## Hf₄CoP (P4/mcc, tetragonal)
r2SCAN results
remark: metallic, and in good metals electrons carry most of the heat
bulk over shear modulus: 2.58
longitudinal sound speed: 4.20 km/s
transverse sound speed: 2.12 km/s
mean sound speed: 2.38 km/s
Debye temperature: 271 K
minimum lattice thermal conductivity: 0.69 W/(m K)